Simulation summary

CaZr2TeO8 (Cmmm, orthorhombic), Al_Zr | r²SCAN with HSE06 band edges | ZPL (e⁻ capture at q = 0) 2.45 eV | relaxation energy for electron capture in charge state 0 1.95 eV | mean energy of the phonons coupled to electron capture by a center of charge 0 70 meV | lower bound on the electron–phonon coupling strength (Huang–Rhys S) for electron capture at defect charge 0 27.9 | classical electron capture barrier for charge state 0 0.03 eV
Pd3CoPtNi7 (Pmm2) | PBEsol+DMFT | long-time d-shell moment in the paramagnet (maximum over sites) 1.669 Bohr magnetons | largest unscreened (instantaneous) d-shell local moment 1.913 Bohr magnetons